Simulation summary

r2SCAN meta-GGA run on BaCaZnGa2SnO8 (Pc) finished: magnetic moment = 0.00 Bohr magnetons per atom